Simulation summary

Calculations on orthorhombic SnTi₂CaO₆ (Pmc2₁) with MPB, on r²SCAN with the gap of HSE06 yield a min. wavelength for anomalous dispersion (negative β2) in a waveguide of 732 nm.